First-principles data

## SrAlGeH in P3m1, temperature: 300, doping: 19
r2SCAN's bands with HSE06's correction to the gap (without spin-orbit coupling) results
calculated band gap of the bands used, negative for an overlap: 1.21 eV